DFT results

We ran PBE on diamond cubic Si and found that its C33 is 153 GPa, its C44 is 74.1 GPa and its C66 is 74.1 GPa. Measurements on it find a C33 of 165.7 GPa (single crystal, literature standard; sample axes, axes 1 and 2 not cube axes) and a C44 of 79.6 GPa (cubic, single crystal, 298 K). We ran optB88-vdW on rhombohedral B4C [R-3m] and found that its C33 is 523 GPa, its C44 is 147 GPa and its C66 is 195 GPa. We ran rVV10 on RhTeBr [R3m] and found that its C33 is 40.28 GPa, its C44 is 8.38 GPa and its Hill-averaged Poisson ratio is 0.311. When BaCdAg2Zn [F222] is calculated with PBEsol (remark: doubtful: it relaxed to a cell whose proportions differ from the given one's by over 8%), the C33 is 66.83 GPa, the C44 is 16.89 GPa, the Hill-averaged Poisson ratio is 0.401, the longitudinal wave velocity of the polycrystalline aggregate is 2.993 km/s, the aggregate shear-wave velocity VS is 1.217 km/s and the Debye temperature from elastic constants is 142.1 K. When V3Mo3Al2C4 [P3m1] is calculated with PBEsol, the C33 is 363.1 GPa, the C44 is 148.2 GPa, the Hill-averaged Poisson ratio is 0.238, the longitudinal wave velocity of the polycrystalline aggregate is 7.908 km/s, the aggregate shear-wave velocity VS is 4.639 km/s and the Debye temperature from elastic constants is 677.8 K.